Computed values

calcium palladium silicide CaPd₂Si (space group #62) by r²SCAN => ρλ product along the least favorable axis 23.6 ×10⁻¹⁶ Ω m²
Nb-Au-Zn-Al compound NbAuZnAl (space group #47) by r²SCAN => ρλ product along the least favorable axis 15.6 ×10⁻¹⁶ Ω m²
Sr-Cu-Al compound SrCu₂Al₃ (space group #63) by r²SCAN => ρλ product along the least favorable axis 52.9 ×10⁻¹⁶ Ω m²
barium magnesium indium antimonide Ba₂MgIn₂Sb₄ (space group #12) by r²SCAN+rVV10 => ρλ product along the least favorable axis 287 ×10⁻¹⁶ Ω m²
BaAg2Al6 (space group P4/mmm) by r²SCAN => ρλ product along the least favorable axis 31.7 ×10⁻¹⁶ Ω m²
AgPdSbTe3 (space group Pnma) by r²SCAN+rVV10 => ρλ product along the least favorable axis 134 ×10⁻¹⁶ Ω m²
zirconium lead arsenide Zr₅Pb₃As (space group #193) by r²SCAN => ρλ product along the least favorable axis 33.1 ×10⁻¹⁶ Ω m²
Hf2ZrTaN (space group P4/mmm) by r²SCAN => ρλ product along the least favorable axis 12.8 ×10⁻¹⁶ Ω m²
Mg3HfFe8 (space group R3m) by r²SCAN => ρλ product along the least favorable axis 16.3 ×10⁻¹⁶ Ω m², current spin polarisation P 72 %
CaLa2Ag (space group Immm) by r²SCAN => ρλ product along the least favorable axis 21.7 ×10⁻¹⁶ Ω m²
Y-Ni-Pd compound Y₂NiPd (space group #31) by r²SCAN => ρλ product along the least favorable axis 21.8 ×10⁻¹⁶ Ω m²
Ta-Pd-Ga compound TaPd₆Ga (space group #123) by r²SCAN => ρλ product along the least favorable axis 45.3 ×10⁻¹⁶ Ω m²
Y-Pt-Al compound Y₆Pt₂Al (space group #71) by r²SCAN => ρλ product along the least favorable axis 41.9 ×10⁻¹⁶ Ω m²
Sc3TaNb2C6 (space group C2/m) by r²SCAN => ρλ product along the least favorable axis 29.6 ×10⁻¹⁶ Ω m²
La-Mg-Rh compound LaMgRh (space group #62) by r²SCAN => ρλ product along the least favorable axis 28.9 ×10⁻¹⁶ Ω m²
scandium rhodium indium germanide Sc₃RhIn₃Ge₂ (space group #189) by r²SCAN => ρλ product along the least favorable axis 32.4 ×10⁻¹⁶ Ω m²